{"formula": "TlSnBr2F", "sg": "P21/m", "xc": "r2SCAN+rVV10", "depth of the monolayer conduction band minimum below the vacuum level [eV]": 2.86, "monolayer thickness between outermost atomic centers [Å]": 6.08, "interlayer spacing in the crystal [Å]": 7.91, "closest interlayer contact distance [Å]": 3.68}
{"formula": "TlAcI", "sg": "P-3m1", "xc": "r2SCAN+rVV10", "depth of the monolayer conduction band minimum below the vacuum level [eV]": 3.37, "monolayer thickness between outermost atomic centers [Å]": 8.62, "monolayer strain on release from the crystal [%]": 0.0, "interlayer spacing in the crystal [Å]": 11.82, "closest interlayer contact distance [Å]": 4.26}